Q: What does r²SCAN+rVV10 give for CdSnSb2 (space group I-42d, tetragonal)?
A: The zz component of the Cd electric-field-gradient tensor in its principal axis system is 0.89 ×10²¹ V/m², the η_Q(Cd) is 0.00, the zz component of the Sn electric-field-gradient tensor in its principal axis system is 0.35 ×10²¹ V/m², the η_Q(Sn) is 0.00, the zz component of the Sb electric-field-gradient tensor in its principal axis system is -24.7 ×10²¹ V/m² and the η_Q(Sb) is 0.68.

Task: estimate the r²SCAN+rVV10 result for KAcNb6Cl18 (space group R3).
Answer: zz component of the K electric-field-gradient tensor in its principal axis system 0.62 ×10²¹ V/m², η_Q(K) 0.00, K quadrupolar coupling constant C_Q (absolute value) 0.899 MHz, maximum potassium nuclear quadrupole resonance (NQR) frequency 0.450 MHz, zz component of the Ac electric-field-gradient tensor in its principal axis system -0.053 ×10²¹ V/m² and η_Q(Ac) 0.00

Q: What does r²SCAN give for AuRhF5 (space group C2/c)?
A: The zz component of the Rh electric-field-gradient tensor in its principal axis system is 4.83 ×10²¹ V/m² and the η_Q(Rh) is 0.52.

Task: estimate the r²SCAN result for Ta5AlSi2 (space group I4/mcm).
Answer: zz component of the Al electric-field-gradient tensor in its principal axis system 1.01 ×10²¹ V/m², η_Q(Al) 0.00, Al quadrupolar coupling constant C_Q (absolute value) 3.58 MHz, maximum aluminum nuclear quadrupole resonance (NQR) frequency 1.07 MHz, zz component of the Si electric-field-gradient tensor in its principal axis system 2.21 ×10²¹ V/m² and η_Q(Si) 0.40

Task: estimate the r²SCAN result for Mg2Rh5GaB2 (space group P4/mbm, tetragonal).
Answer: zz component of the Mg electric-field-gradient tensor in its principal axis system -0.47 ×10²¹ V/m², η_Q(Mg) 0.79, Mg quadrupolar coupling constant C_Q (absolute value) 2.25 MHz, maximum magnesium nuclear quadrupole resonance (NQR) frequency 0.616 MHz, zz component of the Ga electric-field-gradient tensor in its principal axis system 3.70 ×10²¹ V/m² and η_Q(Ga) 0.00

Q: What does r²SCAN give for Zr6MoIn (space group R-3, rhombohedral)?
A: The zz component of the Zr electric-field-gradient tensor in its principal axis system is 9.58 ×10²¹ V/m², the η_Q(Zr) is 0.71, the Zr quadrupolar coupling constant C_Q (absolute value) is 40.8 MHz, the maximum zirconium nuclear quadrupole resonance (NQR) frequency is 11.3 MHz, the zz component of the Mo electric-field-gradient tensor in its principal axis system is 3.48 ×10²¹ V/m² and the η_Q(Mo) is 0.00.

Task: estimate the r²SCAN result for Sc2PS (space group R-3m).
Answer: zz component of the S electric-field-gradient tensor in its principal axis system -0.34 ×10²¹ V/m², η_Q(S) 0.00, S quadrupolar coupling constant C_Q (absolute value) 0.577 MHz and maximum sulfur nuclear quadrupole resonance (NQR) frequency 0.289 MHz

Task: estimate the r²SCAN result for AgH3C5O3S (space group P-1).
Answer: zz component of the Ag electric-field-gradient tensor in its principal axis system 5.84 ×10²¹ V/m², η_Q(Ag) 0.50, zz component of the S electric-field-gradient tensor in its principal axis system -0.80 ×10²¹ V/m², η_Q(S) 0.62, S quadrupolar coupling constant C_Q (absolute value) 1.35 MHz and maximum sulfur nuclear quadrupole resonance (NQR) frequency 0.714 MHz

Q: What does r²SCAN give for Ba2CuAu3 (space group Fmmm, orthorhombic)?
A: The zz component of the Cu electric-field-gradient tensor in its principal axis system is 5.80 ×10²¹ V/m², the η_Q(Cu) is 0.04, the Cu quadrupolar coupling constant C_Q (absolute value) is 30.8 MHz and the maximum copper nuclear quadrupole resonance (NQR) frequency is 15.4 MHz.

Task: estimate the r²SCAN result for BaMg3Pt (space group Pm-3m, cubic).
Answer: zz component of the Ba electric-field-gradient tensor in its principal axis system 0.00 ×10²¹ V/m², zz component of the Mg electric-field-gradient tensor in its principal axis system -3.87 ×10²¹ V/m², η_Q(Mg) 0.00, Mg quadrupolar coupling constant C_Q (absolute value) 18.6 MHz, maximum magnesium nuclear quadrupole resonance (NQR) frequency 5.59 MHz and zz component of the Pt electric-field-gradient tensor in its principal axis system 0.00 ×10²¹ V/m²

Task: estimate the r²SCAN result for ScNi4Al (space group F-43m).
Answer: zz component of the Sc electric-field-gradient tensor in its principal axis system 0.00 ×10²¹ V/m², zz component of the Ni electric-field-gradient tensor in its principal axis system -4.13 ×10²¹ V/m², η_Q(Ni) 0.00, Ni quadrupolar coupling constant C_Q (absolute value) 16.2 MHz, maximum nickel nuclear quadrupole resonance (NQR) frequency 8.09 MHz and zz component of the Al electric-field-gradient tensor in its principal axis system 0.00 ×10²¹ V/m²

Q: What does r²SCAN give for CaCuZnGe2 (space group I-4m2, tetragonal)?
A: The zz component of the Ge electric-field-gradient tensor in its principal axis system is 5.06 ×10²¹ V/m², the η_Q(Ge) is 0.24, the Ge quadrupolar coupling constant C_Q (absolute value) is 24.0 MHz and the maximum germanium nuclear quadrupole resonance (NQR) frequency is 3.98 MHz.

Task: estimate the r²SCAN result for LaSc2Cu6 (space group P6/mmm, hexagonal).
Answer: zz component of the La electric-field-gradient tensor in its principal axis system 16.9 ×10²¹ V/m², η_Q(La) 0.00, La quadrupolar coupling constant C_Q (absolute value) 84.1 MHz, maximum lanthanum nuclear quadrupole resonance (NQR) frequency 18.0 MHz, zz component of the Sc electric-field-gradient tensor in its principal axis system -1.90 ×10²¹ V/m² and η_Q(Sc) 0.00

Q: What does r²SCAN give for LaIn2Ge (space group P4/mmm, tetragonal)?
A: The zz component of the La electric-field-gradient tensor in its principal axis system is 6.44 ×10²¹ V/m², the η_Q(La) is 0.00, the La quadrupolar coupling constant C_Q (absolute value) is 32.1 MHz, the maximum lanthanum nuclear quadrupole resonance (NQR) frequency is 6.87 MHz, the zz component of the In electric-field-gradient tensor in its principal axis system is 7.95 ×10²¹ V/m² and the η_Q(In) is 0.91.

Q: What does r²SCAN+U give for GeV3O9 (space group Cc, monoclinic)?
A: The zz component of the Ge electric-field-gradient tensor in its principal axis system is 2.41 ×10²¹ V/m², the η_Q(Ge) is 0.31, the Ge quadrupolar coupling constant C_Q (absolute value) is 11.4 MHz and the maximum germanium nuclear quadrupole resonance (NQR) frequency is 1.89 MHz.

Task: estimate the r²SCAN result for Sr2Rh5B4 (space group Fmmm, orthorhombic).
Answer: zz component of the Sr electric-field-gradient tensor in its principal axis system -8.79 ×10²¹ V/m², η_Q(Sr) 0.97, Sr quadrupolar coupling constant C_Q (absolute value) 64.8 MHz, maximum strontium nuclear quadrupole resonance (NQR) frequency 9.93 MHz, zz component of the B electric-field-gradient tensor in its principal axis system 0.64 ×10²¹ V/m² and η_Q(B) 0.64

Q: What does r²SCAN give for ScHf3As4 (space group I4/mmm, tetragonal)?
A: The zz component of the Sc electric-field-gradient tensor in its principal axis system is 0.44 ×10²¹ V/m², the η_Q(Sc) is 0.00, the Sc quadrupolar coupling constant C_Q (absolute value) is 2.32 MHz and the maximum scandium nuclear quadrupole resonance (NQR) frequency is 0.496 MHz.

Task: estimate the r²SCAN+rVV10 result for C6H8FeN8O2S2 (space group C2/c, monoclinic).
Answer: zz component of the Fe electric-field-gradient tensor in its principal axis system 20.5 ×10²¹ V/m², η_Q(Fe) 0.37, zz component of the O electric-field-gradient tensor in its principal axis system -15.1 ×10²¹ V/m², η_Q(O) 0.66, O quadrupolar coupling constant C_Q (absolute value) 9.37 MHz and maximum oxygen nuclear quadrupole resonance (NQR) frequency 2.62 MHz

Q: What does r²SCAN give for Pt5AlGe (space group P4/mmm, tetragonal)?
A: The zz component of the Al electric-field-gradient tensor in its principal axis system is -0.31 ×10²¹ V/m², the η_Q(Al) is 0.00, the Al quadrupolar coupling constant C_Q (absolute value) is 1.11 MHz, the maximum aluminum nuclear quadrupole resonance (NQR) frequency is 0.333 MHz, the zz component of the Ge electric-field-gradient tensor in its principal axis system is 1.22 ×10²¹ V/m² and the η_Q(Ge) is 0.00.

Q: What does r²SCAN give for Mn2Pd9Au (space group P4/mmm, tetragonal)?
A: The zz component of the Mn electric-field-gradient tensor in its principal axis system is -0.30 ×10²¹ V/m², the η_Q(Mn) is 0.00, the Mn quadrupolar coupling constant C_Q (absolute value) is 2.36 MHz and the maximum manganese nuclear quadrupole resonance (NQR) frequency is 0.708 MHz.

Q: What does r²SCAN give for Na2SrGdF8 (space group I-4m2, tetragonal)?
A: The zz component of the Sr electric-field-gradient tensor in its principal axis system is -2.06 ×10²¹ V/m², the η_Q(Sr) is 0.00, the Sr quadrupolar coupling constant C_Q (absolute value) is 15.2 MHz, the maximum strontium nuclear quadrupole resonance (NQR) frequency is 2.54 MHz, the zz component of the Gd electric-field-gradient tensor in its principal axis system is -0.70 ×10²¹ V/m² and the η_Q(Gd) is 0.00.

Task: estimate the r²SCAN result for HgSnF6 (space group R-3, rhombohedral).
Answer: zz component of the Sn electric-field-gradient tensor in its principal axis system -1.61 ×10²¹ V/m², η_Q(Sn) 0.00, zz component of the F electric-field-gradient tensor in its principal axis system 13.2 ×10²¹ V/m² and η_Q(F) 0.29

Q: What does r²SCAN+rVV10 give for C8H4CuN4NiS4 (space group P42/mmc, tetragonal)?
A: The zz component of the H electric-field-gradient tensor in its principal axis system is 2.85 ×10²¹ V/m², the η_Q(H) is 0.11, the H quadrupolar coupling constant C_Q (absolute value) is 0.197 MHz, the maximum hydrogen nuclear quadrupole resonance (NQR) frequency is 0.153 MHz, the zz component of the S electric-field-gradient tensor in its principal axis system is 16.9 ×10²¹ V/m² and the η_Q(S) is 0.23.

Task: estimate the r²SCAN result for AgNi2S3 (space group P-3m1, trigonal).
Answer: zz component of the Ag electric-field-gradient tensor in its principal axis system -2.99 ×10²¹ V/m², η_Q(Ag) 0.00, zz component of the S electric-field-gradient tensor in its principal axis system -4.44 ×10²¹ V/m², η_Q(S) 0.83, S quadrupolar coupling constant C_Q (absolute value) 7.45 MHz and maximum sulfur nuclear quadrupole resonance (NQR) frequency 4.13 MHz

Task: estimate the r²SCAN result for Ca2NiAg (space group Amm2, orthorhombic).
Answer: zz component of the Ni electric-field-gradient tensor in its principal axis system 1.25 ×10²¹ V/m², η_Q(Ni) 0.56, Ni quadrupolar coupling constant C_Q (absolute value) 4.92 MHz, maximum nickel nuclear quadrupole resonance (NQR) frequency 2.58 MHz, zz component of the Ag electric-field-gradient tensor in its principal axis system 6.33 ×10²¹ V/m² and η_Q(Ag) 0.86

Q: What does r²SCAN give for ordered Hf0.5Zr2.5Zn2 (space group P4/mmm, tetragonal)?
A: The zz component of the Hf electric-field-gradient tensor in its principal axis system is 4.16 ×10²¹ V/m², the η_Q(Hf) is 0.00, the Hf quadrupolar coupling constant C_Q (absolute value) is 339 MHz and the maximum hafnium nuclear quadrupole resonance (NQR) frequency is 72.7 MHz.

Q: What does r²SCAN give for Sc5Mg2Pd2Ag (space group P4/mbm, tetragonal)?
A: The zz component of the Mg electric-field-gradient tensor in its principal axis system is -0.38 ×10²¹ V/m², the η_Q(Mg) is 0.49, the Mg quadrupolar coupling constant C_Q (absolute value) is 1.84 MHz, the maximum magnesium nuclear quadrupole resonance (NQR) frequency is 0.528 MHz, the zz component of the Pd electric-field-gradient tensor in its principal axis system is 9.72 ×10²¹ V/m² and the η_Q(Pd) is 0.83.

Q: What does r²SCAN give for LaAg2Al4 (space group Cmmm)?
A: The zz component of the La electric-field-gradient tensor in its principal axis system is 6.58 ×10²¹ V/m², the η_Q(La) is 0.06, the La quadrupolar coupling constant C_Q (absolute value) is 32.8 MHz and the maximum lanthanum nuclear quadrupole resonance (NQR) frequency is 7.03 MHz.

Q: What does r²SCAN give for Y4AgInO (space group Cmcm, orthorhombic)?
A: The zz component of the O electric-field-gradient tensor in its principal axis system is 2.80 ×10²¹ V/m², the η_Q(O) is 0.03, the O quadrupolar coupling constant C_Q (absolute value) is 1.73 MHz and the maximum oxygen nuclear quadrupole resonance (NQR) frequency is 0.519 MHz.

Task: estimate the r²SCAN result for Cu5As (space group P-62m, hexagonal).
Answer: zz component of the As electric-field-gradient tensor in its principal axis system -4.74 ×10²¹ V/m², η_Q(As) 0.00, As quadrupolar coupling constant C_Q (absolute value) 35.6 MHz and maximum arsenic nuclear quadrupole resonance (NQR) frequency 17.8 MHz

Q: What does r²SCAN give for Y2NiPt2 (space group Immm, orthorhombic)?
A: The zz component of the Y electric-field-gradient tensor in its principal axis system is -5.25 ×10²¹ V/m², the η_Q(Y) is 0.41, the zz component of the Ni electric-field-gradient tensor in its principal axis system is 2.53 ×10²¹ V/m², the η_Q(Ni) is 0.45, the Ni quadrupolar coupling constant C_Q (absolute value) is 9.90 MHz and the maximum nickel nuclear quadrupole resonance (NQR) frequency is 5.12 MHz.

Task: estimate the r²SCAN+rVV10 result for RbMnUS3 (space group Cmcm, orthorhombic).
Answer: zz component of the Rb electric-field-gradient tensor in its principal axis system 2.15 ×10²¹ V/m², η_Q(Rb) 0.41, Rb quadrupolar coupling constant C_Q (absolute value) 6.93 MHz, maximum rubidium nuclear quadrupole resonance (NQR) frequency 3.56 MHz, zz component of the Mn electric-field-gradient tensor in its principal axis system -5.04 ×10²¹ V/m² and η_Q(Mn) 0.16